copper chromium disulfide in R3m
functional: r2SCAN
volume of the conventional unit cell (hexagonal axes, 12 atoms): 196.0 Å³

NbVO5 in P2/m
functional: PBEsol
remark: doubtful: it relaxed to a cell whose proportions differ from the given one's by over 8%
volume of the conventional unit cell (Z = 2): 217.5 Å³

InGaPAs in P3m1
functional: PET-MAD-S 1.6 (machine-learned potential)
volume of the conventional unit cell (4 atoms): 97.12 Å³
volume per atom: 24.28 Å³

Pd5CoSi2Ge in Amm2
functional: PET-OMat-S (machine-learned potential)
volume of the conventional unit cell (18 atoms): 257.0 Å³
volume per atom: 14.28 Å³

Co3GeSnS2 in R-3m
functional: PET-OMat-S (machine-learned potential)
volume of the conventional unit cell (hexagonal axes, Z = 3): 311.1 Å³

CsGaPH in P3m1
functional: LDA
volume of the conventional unit cell (4 atoms): 86.26 Å³

MnCu4In in P63mc
functional: r2SCAN
volume of the conventional unit cell: 164.6 Å³
number of atoms in the cell: 12

TaNbCN in P3m1
functional: r2SCAN
volume of the conventional unit cell (Z = 1): 44.65 Å³
volume per atom: 11.16 Å³

BaOs2Si2 in Pnma
functional: r2SCAN
volume of the conventional unit cell: 401.8 Å³
number of atoms in the cell: 20
volume per atom: 20.09 Å³

Lu6FeBi2 in P-62m
functional: r2SCAN
volume of the conventional unit cell: 234.2 Å³
number of formula units Z: 1

K2Zn2Si8O19 in C2
functional: r2SCAN
volume of the conventional unit cell: 832.0 Å³
number of atoms in the cell: 62

Pb3GeTe8 in P422
functional: HSE06
volume of the conventional unit cell (12 atoms): 383.4 Å³
volume per atom: 31.95 Å³

silver fluoride in P63/mmc
functional: PBE
volume of the conventional unit cell: 75.88 Å³
number of formula units Z: 2

Mg2Cu3In in Cmmm
functional: BEEF-vdW
volume of the conventional unit cell (12 atoms): 198.1 Å³

gold(I) bromide in F-43m
functional: PBEsol
volume of the conventional unit cell (Z = 4): 230.4 Å³

Pb2Hg2SeTe3 in Cm
functional: SevenNet-0 (machine-learned potential)
volume of the conventional unit cell: 572.8 Å³
number of formula units Z: 2

Mn6FeCo in P4/mmm
functional: r2SCAN
volume of the conventional unit cell (8 atoms): 101.9 Å³
volume per atom: 12.74 Å³

Sr2LaTaO6 in C2/m
functional: r2SCAN
volume of the conventional unit cell: 303.7 Å³
number of atoms in the cell: 20

Co2NiAg in P4mm
functional: EAM (force field)
volume of the conventional unit cell (4 atoms): 51.39 Å³
volume per atom: 12.85 Å³

Ba2Cu2CoAmO7 in Pmmm
functional: r2SCAN+U
volume of the conventional unit cell: 176.2 Å³
number of formula units Z: 1

BaSr2S3 in I4/mmm
functional: r2SCAN
volume of the conventional unit cell: 354.8 Å³
number of atoms in the cell: 12
volume per atom: 29.57 Å³

NaAg4Bi2 in R-3m
functional: PBE
volume of the conventional unit cell (hexagonal axes): 491.1 Å³
number of formula units Z: 3
volume per atom: 23.38 Å³

niobium phosphide in Fm-3m
functional: r2SCAN
volume of the conventional unit cell (Z = 4): 130.0 Å³

MgCd2O3 in P3m1
functional: r2SCAN
volume of the conventional unit cell: 88.47 Å³
number of atoms in the cell: 6
volume per atom: 14.74 Å³